Calculated properties

MgCr₃(SO₄)₃(SeO₄)₃ in #1 by r2SCAN+U => ΔE_hull 10 meV per atom, D_calc 3.33 g/cm3
TlLaSiSe₄ in #4 by r2SCAN+rVV10 => ΔE_hull 0.0 meV per atom, cohesive energy of the solid 4.40 eV/atom, D_calc 5.75 g/cm3, ΔEf with SOC -1.202 eV/atom
NaCo₅S₈ in #12 by DFT (r2SCAN) => ΔE_hull 40 meV per atom, cohesive energy of the solid 4.02 eV/atom, D_calc 4.32 g/cm3
ZnMnIrO₆ in #163 by r2SCAN+U => ΔE_hull 63 meV per atom, D_calc 7.23 g/cm3
Y₆O₅F₈ in #21 by DFT (r2SCAN) => ΔE_hull 77 meV per atom, cohesive energy of the solid 6.62 eV/atom, D_calc 4.94 g/cm3
C₆H₁₈I₄N₂Pb in #14 by r2SCAN+rVV10 => ΔE_hull 42 meV per atom, cohesive energy of the solid 3.77 eV/atom, D_calc 3.30 g/cm3, ΔEf with SOC -0.316 eV/atom
C₁₅H₁₃FN₂O in #4 by r2SCAN+rVV10 => ΔE_hull 224 meV per atom, cohesive energy of the solid 5.12 eV/atom, D_calc 1.40 g/cm3
Cs₃TlSb₂ in #72 by r2SCAN+rVV10 => ΔE_hull 29 meV per atom, cohesive energy of the solid 2.22 eV/atom, D_calc 5.01 g/cm3, ΔEf with SOC -0.514 eV/atom
C₂₄H₃₀N₈O₆S₂ in #2 by r2SCAN+rVV10 => ΔE_hull 192 meV per atom, cohesive energy of the solid 4.76 eV/atom, D_calc 1.47 g/cm3
NaCuMnCl₅ in #15 by r2SCAN+U+rVV10 => ΔE_hull 149 meV per atom, D_calc 2.66 g/cm3
Cu3ScSe3 in R-3 by DFT (r2SCAN) => ΔE_hull 24 meV per atom, cohesive energy of the solid 4.11 eV/atom, D_calc 6.07 g/cm3 [experiment: Cu3ScSe3 (trigonal, Cu2Gd2/3Se2 type): density 6.34 g/cm³ (X-ray)]
Sr2MgWO6 in C2/m by DFT (r2SCAN) => ΔE_hull 0.0 meV per atom, cohesive energy of the solid 6.05 eV/atom, D_calc 6.43 g/cm3, ΔEf with SOC -3.013 eV/atom